DFT results

| compound | space group | case | functional | lattice thermal conductivity in its best direction at 300 K by the Boltzmann equation in PBEsol [W/(m K)] | mean lattice thermal conductivity with one isotope of each element at 300 K by the Boltzmann equation in PBEsol [W/(m K)] | share of the heat-carrying phonons' scattering that is by four-phonon collisions at 300 K by the Boltzmann equation in PBEsol [%] | free path beyond which half of the heat is carried at 300 K by the Boltzmann equation in PBEsol [nm] | lattice thermal conductivity along a at 300 K by the Boltzmann equation in PBEsol [W/(m K)] | lattice thermal conductivity along b at 300 K by the Boltzmann equation in PBEsol [W/(m K)] |
|---|---|---|---|---|---|---|---|---|---|
| Ba2ZnSe3 | Pnma | temperature: 300 | DFT (PBEsol) | 1.88 | 1.33 | 7.0 | 18.6 | 1.01 | 1.88 |